GaOHF2 (space group Pnma, No. 62), (101) surface by r²SCAN -> surface IP 8.97 eV
BiSn4Te5 (space group I4/m) by r²SCAN+rVV10 -> unscreened plasma energy of the conduction electrons 4.05 eV, lowest plasmon energy ħω_pl 5.51 eV, plasmonic FOM (−Re ε/Im ε) at 633 nm 0.76, solar absorptance at zero transmittance 29 %, visible light transmittance of a 10 nm film 14 %, bandwidth of hyperbolic dispersion 0.00 eV
GaPdNb6 (space group Pm-3, No. 200) by LDA -> density of states N(E) averaged over approximately EF ± 0.2 eV 1.540 states/eV per atom
Cu3Pd4 (space group C2/m, No. 12), (001) surface by r²SCAN -> surface formation energy 1.84 J/m²
IrLaGeSi (space group Cmcm, No. 63) by r²SCAN -> shear modulus μ 47.6 GPa, E 126 GPa, ν 0.32, D_calc 8.93 g/cc, hydrostatic bulk modulus 119 GPa, universal anisotropy index A^U 0.24
Ni8Si2B (space group C2/m, No. 12) by r²SCAN -> plasma frequency ωp 3.37 eV, vF,rms 2.69 ×10⁵ m/s, ρ0 × λ 12.8 ×10⁻¹⁶ Ω m², lowest free-carrier plasma energy 2.74 eV, maximum plasma frequency 4.04 eV, ρ0λ along the best axis 9.15 ×10⁻¹⁶ Ω m²
MgZrNi (space group Cmcm) by r²SCAN -> elastic constant C44 74.9 GPa, elastic constant C55 67.4 GPa, elastic constant C66 20.3 GPa
Ga2CaO4 (space group Pna2_1, No. 33), neutral oxygen-site vacancy, Wyckoff 4a, (x, y, z) = (0.03, 0.48, 0.61), O-rich chemical potentials by r²SCAN -> unrelaxed formation energy E_f 4.99 eV, net magnetic moment change Δμ 0.0 μB
MgHgSe2 (space group I-42d) by r²SCAN+rVV10 -> hull distance 36 meV atom⁻¹, cohesive energy 2.82 eV per atom, D_calc 5.79 g/cc, formation energy E_f calculated with spin–orbit coupling (SOC) -0.832 eV per atom
α-quartz-type GaAsO4 (space group P3121) by r²SCAN+rVV10 -> energy separation to the next conduction band at the CBM 1.94 eV, minimum splitting between the top two valence bands near the VBM 0.00 eV, effective hole mass mh* along the direction of smallest mass 9.97 m_0, effective hole mass mh* along the direction of largest mass 14.61 m_0, energy separation between the VBM and the opposite-spin valence band edge 0.00 eV, energy separation between the highest and second-highest valence bands at the VBM k-point 0.02 eV
Fe(H2PO4)2·2H2O (space group P2_1/c, No. 14) by r²SCAN+U+rVV10 -> calculated minimum vertical gap between the valence and conduction bands 3.66 eV
Ba (space group Im-3m) by r²SCAN -> D_calc 3.51 g/cc, formation energy with respect to competing phases 0 meV atom⁻¹; vs observed: density = 3.66 g/cm³
MgSr2Te3 (space group Pnma, No. 62) by r²SCAN+rVV10 -> hull distance 59 meV atom⁻¹, cohesive energy 3.85 eV per atom, D_calc 4.77 g/cc, formation energy E_f calculated with spin–orbit coupling (SOC) -1.635 eV per atom
AuNiF6 (space group C2/c, No. 15) by r²SCAN+U -> calculated E_gap 0.87 eV
Ir2P deposited on Si(001) by r²SCAN -> energy per unit interface area 0.28 J/m²
ZrKF5 (space group P-1, No. 2) by r²SCAN -> effective mass of electrons 16.00 m_0